Calculated properties

With r²SCAN, we obtain for AlAgPd14 [No. 38] an electric field gradient V_zz at Ag of 4.70 ×10²¹ V/m², an EFG asymmetry parameter η at the Ag site of 0.07, an electric field gradient V_zz at Al of 0.82 ×10²¹ V/m², an EFG asymmetry parameter η at the Al site of 0.97, a magnitude of e²qQ/h at the Al site of 2.89 MHz and a highest NQR transition frequency for Al of 0.768 MHz.
With r²SCAN, we obtain for Mo5Ti2 [No. 166] an electric field gradient V_zz at Ti of 0.37 ×10²¹ V/m², an EFG asymmetry parameter η at the Ti site of 0.00, a magnitude of e²qQ/h at the Ti site of 2.20 MHz and a highest NQR transition frequency for Ti of 0.472 MHz.
With r²SCAN, we obtain for AgHgF3 [R3c] an electric field gradient V_zz at Ag of 11.7 ×10²¹ V/m², an EFG asymmetry parameter η at the Ag site of 0.00, an electric field gradient V_zz at F of 6.06 ×10²¹ V/m² and an EFG asymmetry parameter η at the F site of 0.78.
Calculations on CaMo2O4 [Cmcm] with r²SCAN+U yield an electric field gradient V_zz at Ca of 4.19 ×10²¹ V/m², an EFG asymmetry parameter η at the Ca site of 0.29, a magnitude of e²qQ/h at the Ca site of 4.14 MHz, a highest NQR transition frequency for Ca of 0.879 MHz, an electric field gradient V_zz at Mo of -8.62 ×10²¹ V/m² and an EFG asymmetry parameter η at the Mo site of 0.12.
Calculations on Y4SiPTe2 [No. 10] with r²SCAN+rVV10 yield an electric field gradient V_zz at Si of 0.31 ×10²¹ V/m², an EFG asymmetry parameter η at the Si site of 0.11, an electric field gradient V_zz at P of -0.43 ×10²¹ V/m² and an EFG asymmetry parameter η at the P site of 0.75.
With r²SCAN, we obtain for InPd2Si [No. 59] an electric field gradient V_zz at Pd of 4.39 ×10²¹ V/m², an EFG asymmetry parameter η at the Pd site of 0.79, a magnitude of e²qQ/h at the Pd site of 70.1 MHz, a highest NQR transition frequency for Pd of 19.2 MHz, an electric field gradient V_zz at In of -5.96 ×10²¹ V/m² and an EFG asymmetry parameter η at the In site of 0.14.
Calculations on Ni3GeSe2S2 [No. 5] with r²SCAN yield an electric field gradient V_zz at Ge of -0.53 ×10²¹ V/m², an EFG asymmetry parameter η at the Ge site of 0.11, a magnitude of e²qQ/h at the Ge site of 2.52 MHz, a highest NQR transition frequency for Ge of 0.419 MHz, an electric field gradient V_zz at Se of 24.7 ×10²¹ V/m² and an EFG asymmetry parameter η at the Se site of 0.03.
With r²SCAN+rVV10, we obtain for Fr2LiTaSe4 [Fddd] an electric field gradient V_zz at Fr of 14.9 ×10²¹ V/m², an EFG asymmetry parameter η at the Fr site of 0.88, an electric field gradient V_zz at Li of -0.048 ×10²¹ V/m², an EFG asymmetry parameter η at the Li site of 0.35, a magnitude of e²qQ/h at the Li site of 0.046 MHz and a highest NQR transition frequency for Li of 0.023 MHz.
Calculations on Ga6Ti [No. 194] with r²SCAN yield an electric field gradient V_zz at Ti of -1.41 ×10²¹ V/m², an EFG asymmetry parameter η at the Ti site of 0.00, a magnitude of e²qQ/h at the Ti site of 8.45 MHz and a highest NQR transition frequency for Ti of 1.81 MHz.
With r²SCAN, we obtain for AlZnPdCa [No. 160] an electric field gradient V_zz at Ca of -3.07 ×10²¹ V/m², an EFG asymmetry parameter η at the Ca site of 0.00, a magnitude of e²qQ/h at the Ca site of 3.03 MHz, a highest NQR transition frequency for Ca of 0.648 MHz, an electric field gradient V_zz at Pd of 9.02 ×10²¹ V/m² and an EFG asymmetry parameter η at the Pd site of 0.00.
With r²SCAN+rVV10, we obtain for Rb2GeOTeSe [No. 12] an electric field gradient V_zz at Ge of 8.46 ×10²¹ V/m², an EFG asymmetry parameter η at the Ge site of 0.17, a magnitude of e²qQ/h at the Ge site of 40.1 MHz, a highest NQR transition frequency for Ge of 6.66 MHz, an electric field gradient V_zz at O of -9.72 ×10²¹ V/m² and an EFG asymmetry parameter η at the O site of 0.81.
With r²SCAN+rVV10, we obtain for C15H18NOP [No. 4] an electric field gradient V_zz at N of -9.89 ×10²¹ V/m², an EFG asymmetry parameter η at the N site of 0.12, a magnitude of e²qQ/h at the N site of 4.89 MHz and a highest NQR transition frequency for N of 3.81 MHz.